Formula; Symmetry; Method; Result
KSbAs; C2/m; r2SCAN+rVV10; unit cell volume (Z = 4) 388.7 Å³
Zn2Sn4S3Se3; C2/m; GGA-PBEsol; "unit cell volume 540.7 Å³; number of atoms in the cell 24; volume per atom 22.53 Å³"
CuZrSiAs; P4/nmm; r²SCAN; unit cell volume (8 atoms) 129.3 Å³
Nb2Sb3S4; P21/m; r2SCAN+D4; "unit cell volume 1667 Å³; number of formula units Z 8; volume per atom 23.15 Å³"
cubic Fe3O4; -; GGA-PBE; "unit cell volume (56 atoms) 589.7 Å³; volume per atom 10.53 Å³"
pyrite-type OsTe2; -; r2SCAN+rVV10; "unit cell volume 264.4 Å³; number of formula units Z 4; volume per atom 22.03 Å³"
TlP6Cl; Cc; r²SCAN; unit cell volume (Z = 4) 763.5 Å³
Sc6YSe8; Fm-3m; GGA-PBEsol; unit cell volume (Z = 4) 1255 Å³
Hf2CrIr; P4/mmm; SevenNet-0 (machine-learned potential); "unit cell volume 67.83 Å³; number of formula units Z 1; volume per atom 16.96 Å³"
Sr2H3Br; P-3m1; SOGGA; "unit cell volume (6 atoms) 103.3 Å³; volume per atom 17.21 Å³"
TiCu2Ga5; I4/mmm; GGA-PBEsol; unit cell volume (Z = 2) 226.9 Å³
MnRuF6; R-3; r2SCAN+U; unit cell volume (hexagonal axes, 24 atoms) 317.8 Å³
BiCuLi2; Fm-3m; RPBE; "unit cell volume 290.6 Å³; number of formula units Z 4"
Ga2Zn2MnP4; Pbcm; r2SCAN+rVV10; unit cell volume (Z = 4) 682.6 Å³
PdCa2; I4/mmm; SevenNet-0 (machine-learned potential); "unit cell volume 172.0 Å³; number of atoms in the cell 6"
CuCaAs2O7; P21/c; r2SCAN+U; unit cell volume (Z = 4) 565.0 Å³